In experiments on Bi2Se3 (R-3m), the electronic permittivity is 29 (in the basal plane, 298 K, from oscillator fit, free-carrier term separated, infrared reflectance). r2SCAN and r2SCAN+rVV10 gives Bi2Se3 (P21/m) an ε_inf of 13.1, a vibrational part of the static dielectric constant of 39.2, a refractive index of 3.62, an optical anisotropy Δn of 0.636, an electronic zero-frequency reflectivity R(0) of 0.322 and an electronic contribution to the polarizability of 29.5 Å³ per formula unit.
r2SCAN and HSE06 gives SrVTeO6 (P-31c) an ε_inf of 3.66, a vibrational part of the static dielectric constant of 8.19, a refractive index of 1.91, an optical anisotropy Δn of 0.292, an electronic zero-frequency reflectivity R(0) of 0.098 and an electronic contribution to the polarizability of 13.9 Å³ per formula unit.
r2SCAN and r2SCAN+rVV10 gives monoclinic GeP an ε_inf of 11.2, a vibrational part of the static dielectric constant of 0.98, a refractive index of 3.35, an optical anisotropy Δn of 0.227, an electronic zero-frequency reflectivity R(0) of 0.292 and an electronic contribution to the polarizability of 7.90 Å³ per formula unit.
DFT (r2SCAN) gives K3MnCrO8 (R3m) an ε_inf of 3.05, a vibrational part of the static dielectric constant of 4.49, a refractive index of 1.75, an optical anisotropy Δn of 0.143, an electronic zero-frequency reflectivity R(0) of 0.074 and an electronic contribution to the polarizability of 19.6 Å³ per formula unit.
DFT (r2SCAN) predicts that CsGaHP3O10 (C2) (remark: has imaginary modes) has an ε_inf of 2.41, a refractive index of 1.55, an optical anisotropy Δn of 0.024, an electronic zero-frequency reflectivity R(0) of 0.047, an electronic contribution to the polarizability of 17.5 Å³ per formula unit and a frequency of the highest polar LO mode of 1379 cm⁻¹.
Experiment gives Rb2Co(SO4)2·6H2O (P21/c) a refractive index of 1.5014 (at 589 nm, greatest principal value, 298 K) and a size of the birefringence of 0.0155 (monoclinic Tutton's salt, single crystal, at 589 nm). hybrid DFT (HSE06) predicts that Rb2Co(SO4)2·6H2O (P21/c) has an ε_inf of 2.20, a refractive index of 1.48, an optical anisotropy Δn of 0.018, an electronic zero-frequency reflectivity R(0) of 0.038 and an electronic contribution to the polarizability of 23.3 Å³ per formula unit.
hybrid DFT (HSE06) predicts that Na2CuP4O12 (C2/c) has an ε_inf of 2.40, a refractive index of 1.55, an optical anisotropy Δn of 0.040, an electronic zero-frequency reflectivity R(0) of 0.046 and an electronic contribution to the polarizability of 18.4 Å³ per formula unit.
DFT (r2SCAN) predicts that pyroxene-type BiGaO3 has an ε_inf of 4.77, a refractive index of 2.19, an optical anisotropy Δn of 0.123, an electronic zero-frequency reflectivity R(0) of 0.138, an electronic contribution to the polarizability of 9.26 Å³ per formula unit and a frequency of the highest polar LO mode of 727 cm⁻¹.